Calculated properties

crystal	space group	functional	result
CuAgBiO3	Pc, no. 7	DFT-r2SCAN	conventional cell volume 338.6 Å³; number of atoms in the cell 24; volume per atom 14.11 Å³
HfGeTe4	Pmn21	r²SCAN+rVV10	unit cell volume 376.8 Å³; number of formula units Z 2
RbTa3SnSb4	P6/mmm	r²SCAN+rVV10	cell volume (9 atoms) 260.6 Å³
rock-salt sodium bromide	Fm-3m, no. 225	DFT-PBE	conventional cell volume (8 atoms) 220.6 Å³; volume per atom 27.57 Å³